hexagonal lanthanum phosphide (LaP) in #194, temperature: 300 by r2SCAN meta-GGA -> τ_4ph⁻¹/τ_tot⁻¹ for heat-carrying modes (r2SCAN-BTE, T = 300 K) 6.0 %, mean free path above which phonons carry half of the heat at 300 K (Boltzmann transport, r²SCAN) 53.0 nm
monoclinic ZrTeSe2 in #11, temperature: 300 by r2SCAN+rVV10 -> τ_4ph⁻¹/τ_tot⁻¹ for heat-carrying modes (r2SCAN-BTE, T = 300 K) 4.0 %, mean free path above which phonons carry half of the heat at 300 K (Boltzmann transport, r²SCAN) 47.4 nm